First-principles data

compound; space group; case; theory; result
Hf1 Na2 Pb3 S6; No. 12; -; r2SCAN shifted to the HSE06 gap; "long-wavelength index of refraction 2.79; high-frequency dielectric constant ε∞ 7.80; refractive index at 589 nm 3.10; long-wavelength birefringence 0.205; birefringence value (Δn) at λ = 589 nm 0.319; direct optical absorption onset E_onset at 1 μm⁻¹ 2.66 eV"
Cr1 In1 Pt6; No. 123; substitutional Nb on the Cr site (NbCr), 1 in every 4 substituted; MACE-MPA-0 (machine-learned potential); substitutional energy -2.01 eV
C18H26K2N2O4S4; No. 2; -; r2SCAN+rVV10; "number of electrons in occupied 2p states per N atom 3.1; VBM-referenced center of mass of the occupied N 2p partial DOS -5.72 eV; number of electrons in occupied 1s states per H atom 0.6; VBM-referenced center of mass of the occupied H 1s partial DOS -6.67 eV; number of electrons in occupied 3p states per S atom 4.4; VBM-referenced center of mass of the occupied S 3p partial DOS -1.65 eV"
Co1 Hf1 Ni1 Si3; No. 160; -; PBEsol+DMFT; "max. long-lived d moment (PM state) 0.052 μ_B; maximum short-time (τ = 0) d-shell moment 1.321 μ_B; quasiparticle mass enhancement 1.067"